At the r²SCAN+rVV10 level, B1 sodium fluoride (external pressure of 4.5 GPa) shows a calculated smallest direct gap of 7.809 eV. In experiments on NaF (Fm-3m) at ambient pressure, the band gap is 11.5 eV (approximate value).
According to GGA-PBE, the (10-10) surface of potassium fluorotitanate (K<sub>2</sub>TiF<sub>6</sub>) (space group P-3m1) (d<sub>slab</sub> = 20.2 Å) has a calculated smallest direct gap of 4.795 eV.